[MS2] TiGe3O8 [Immm]: volume of the conventional unit cell = 235.5 Å³, number of atoms in the cell = 24